Calculated properties

formula, space group, method, result
CsAuSi, No. 194, r²SCAN, volume of the conventional unit cell 698.2 Å³; number of atoms in the cell 18
Cd4Hg2S3Se3, Cm, Stillinger-Weber (force field), volume of the unit cell (24 atoms) 631.7 Å³; volume per atom 26.32 Å³
TaW2, C2/m, r²SCAN, conventional cell volume 198.5 Å³; number of atoms in the cell 12; volume per atom 16.54 Å³
Na4In4As3P, No. 1, HSE, unit-cell volume 319.5 Å³; number of formula units Z 1